| crystal | symmetry | case | functional | K_0 [GPa] |
|---|---|---|---|---|
| BaAlGeH | No. 156 | +1.6% uniaxial strain along [0001] | PBEsol | 49 |